Simulation summary

According to r²SCAN, CsAg2CeF8 (I422) has a V$_{zz}$ at the Cs nucleus of 12.8 ×10²¹ V/m², an asymmetry parameter η of the Cs EFG tensor of 0.00, an absolute value of eQV_zz/h at the cesium nucleus of 1.06 MHz, a highest nuclear quadrupole resonance frequency of cesium of 0.227 MHz, a V$_{zz}$ at the Ag nucleus of 1.80 ×10²¹ V/m² and an asymmetry parameter η of the Ag EFG tensor of 0.31.
According to r²SCAN, half-Heusler BiNiY (biaxially strained by -2% in the (001) plane) has a lowest zone-center optical phonon frequency (negative if imaginary) of 146.1 cm^-1.
At the r²SCAN level, Ag$_2$IrLa$_6$ (P2$_1$/c) shows a minimum lanthanum–iridium bond distance d$_{min}$ of 2.81 Å and a minimum lanthanum–silver bond distance d$_{min}$ of 3.13 Å.
According to HSE06 + spin-orbit coupling, holes in GaInSr$_2$S$_5$ (Cmc2$_1$) has a S (600 K, doping 1e+18 cm⁻³) of 719 uV/K, a S (600 K, doping 1e+19 cm⁻³) of 521 uV/K, a S (600 K, doping 1e+20 cm⁻³) of 328 uV/K and a S (600 K, doping 1e+21 cm⁻³) of 159 uV/K.
According to r²SCAN, Ga$_5$ZnAg$_2$ (C2/m) has an ε$_1$ at 633 nm of -33 and an ε$_2$ at 633 nm of 27.
At the r²SCAN+rVV10 level, beta-CsBiS2 (P21/c) shows an absolute value of eQV_zz/h at the bismuth nucleus of 342 MHz and a highest nuclear quadrupole resonance frequency of bismuth of 53.7 MHz.
At the r²SCAN level, UMgNa$_2$S$_4$ (P2/m) shows a μ$_{0M}$ of 0.13 T.
According to r²SCAN, Mn$_2$CrC (P2$_1$/m) has a Cr 3d orbital occupancy per atom of 5.1, a barycentre of the filled part of the Cr 3d band referenced to the Fermi energy of -2.40 eV, a Mn 3d orbital occupancy per atom of 5.6, a barycentre of the filled part of the Mn 3d band referenced to the Fermi energy of -2.93 eV, a C 2p orbital occupancy per atom of 3.5 and a barycentre of the filled part of the C 2p band referenced to the Fermi energy of -5.01 eV.
According to PBEsol, a Pt$_2$Ta(001) slab (Cmcm) (4.7 Å thick film) has a work function Φ of 4.84 eV.
According to HSE06, ZnAu$_3$Y$_4$ (P4/mmm) (remark: without LO-TO splitting) has a top zone-centre optical mode of 175 cm^-1.
At the r²SCAN level, CaAsH (R3m) shows a bulk modulus B$_0$ of 42 GPa.
At the r²SCAN level, SnScO (P4/nmm) shows a magnetic moment of 0.00 μB/atom.
At the PBEsol+DMFT level, half-Heusler RhScTe shows a maximum long-time d-shell magnetic moment in the paramagnetic phase of 0.000 μB and a maximum equal-time d-shell moment of 1.103 μB.
According to r²SCAN, Rh$_2$CoV (P4/mmm) has a 400–700 nm absorption cross section per volume of a sphere in water in the small-particle limit of 7.2 μm²/μm³ and a 700–1350 nm absorption cross section per volume of a sphere in water in the small-particle limit of 2.5 μm²/μm³.
According to LDA, Sn$_2$CaSe$_3$ (Immm) (+2.25% shear deformation between [001] and [010]) (remark: without LO-TO splitting) has a top zone-centre optical mode of 197 cm^-1.
According to r²SCAN, Cs6CdF8 (R-3) has an effective mass of conduction electrons within the a–b plane of 0.51 m_e and an electron effective mass along the c axis of 0.57 m_e.
At the PBEsol level, Fe$_2$GdSi$_2$ (I4/mmm) (in the unit cell of LaFe$_2$Si$_2$) shows a calculated energy band gap of 0.00 eV.
According to HSE06, SnNi$_4$Y (Cmmm) (in the unit cell of YNi$_4$Ge) has a lowest zone-center optical phonon frequency (negative if imaginary) of 73.23 cm^-1.
According to r²SCAN, MgTiN2 (Pnma) (at 300 K) has a phonon frequency below which 50% of the heat is carried for a grain size of 100 nm of 153 cm^-1 and a phonon frequency below which 90% of the heat is carried for a grain size of 100 nm of 331 cm^-1.
According to r²SCAN, NbV2O7 (Pa-3) (remark: the magnetic order is undecided) has a maximum on-site magnetic moment of 0.26 μB, a μ$_{0M}$ of 0.06 T, an absolute spin polarisation at the Fermi level of 60 % and a min(E$_{non}$-FM) − E$_{FM}$ of 4 meV per magnetic atom.
At the r²SCAN+rVV10 level, C$_{10}$H$_6$Ag$_2$N$_{10}$O$_6$ (C2/c) shows a m$_e$* of 8.10 m_e.
According to r²SCAN+rVV10, Ag$_2$As$_2$Se$_5$ (C2/m) has a resistivity × MFP, worst axis of 195 ×10⁻¹⁶ Ω m².
At the r²SCAN level, BiTlNa$_2$I$_4$Br$_2$ (P1) shows a static relative permittivity of 12.9.
According to r²SCAN, a-Hf$_{0.56}$Ta$_{0.23}$Y$_{0.21}$O$_{2.01}$ (remark: a learned potential made the glass) has a dielectric constant κ (static) of 17.819.